{"formula": "SiO2/Si(001) rough interface with Al substituted for Si", "case": "0.42×10¹⁴/cm²", "xc": "r²SCAN", "remark": "a nearly equal site gives another shift; includes band bending; an idealized interface; this method failed its lab check", "dopant-induced potential step at the SiO2/Si interface (positive when SiO2 bands rise relative to Si) [eV]": 0.24}